Simulation summary

- NbMg2LaN4 [Pmn2_1, #31]: r2SCAN cell volume 240.2 Å³, number of formula units Z 2
- In2Pt2AgCd [P-4m2, #115]: optB88-vdW volume of the unit cell (6 atoms) 134.0 Å³, volume per atom 22.33 Å³
- TaAu3SeTe3 [R3m, #160]: LDA unit cell volume (hexagonal axes) 673.9 Å³, number of atoms in the cell 24
- AlBPSb [Pm]: PBEsol conventional cell volume 152.2 Å³, number of formula units Z 2
- Bi4Sb2Te9 [C2/m]: PET-OMat-S+D3(BJ) (machine-learned potential) conventional cell volume (30 atoms) 999.7 Å³
- A15 V3Ge [Pm-3n]: PBEsol cell volume V 104.1 Å³, number of formula units Z 2
- C8H6CrS4 [P-1, #2]: LDA unit cell volume 499.1 Å³, number of atoms in the cell 38
- Ba2GdRuO6 [Fm-3m]: r2SCAN cell volume V 593.6 Å³, number of formula units Z 4
- full-Heusler GaNbNi2: r2SCAN cell volume V (Z = 4) 208.8 Å³
- InNiRuSc [F-43m, #216]: optPBE-vdW unit cell volume 260.1 Å³, number of atoms in the cell 16
- Pb3S2Se [P-3m1, #164]: PBE cell volume (6 atoms) 170.7 Å³
- barium nickel trioxide [Pnma, #62]: HSE06 cell volume V 265.8 Å³, number of atoms in the cell 20
- MoWTaN3 [P3m1, #156]: PBEsol unit-cell volume 61.44 Å³, number of formula units Z 1
- AgBaSeF [P4/nmm, #129]: PBEsol unit cell volume 171.8 Å³, number of formula units Z 2
- spinel trinickel tetrasulfide: r2SCAN volume of the conventional unit cell 835.5 Å³, number of atoms in the cell 56
- Cu2SrSiS4 [I-42m, #121]: PET-OMat-S (machine-learned potential) unit cell volume (16 atoms) 321.2 Å³
- AgBaSi [Immm, #71]: r2SCAN cell volume V (12 atoms) 337.1 Å³
- KTlS [P3m1]: PBEsol unit cell volume 93.09 Å³, number of formula units Z 1, volume per atom 31.03 Å³
- Mg9N2Te6 [Fm-3m, #225]: r²SCAN+rVV10 cell volume V 1708 Å³, number of atoms in the cell 68
- NbHf2Se2Te4 [P3m1, #156]: r²SCAN+D3(BJ) volume of the conventional unit cell 246.4 Å³, number of formula units Z 1, volume per atom 27.37 Å³
- AlRhIr [Pmmm, #47]: PBEsol conventional cell volume 49.25 Å³, number of atoms in the cell 3, volume per atom 16.42 Å³
- BaSc2Zr3C5 [C2/m]: r2SCAN conventional cell volume 824.1 Å³, number of atoms in the cell 44, volume per atom 18.73 Å³
- Al2Ga2InSb5 [R3m, #160]: PBE conventional cell volume (hexagonal axes) 939.4 Å³, number of formula units Z 3, volume per atom 31.31 Å³
- Ga6PAs3Sb2 [P3m1, #156]: r²SCAN+D4 unit cell volume 288.0 Å³, number of atoms in the cell 12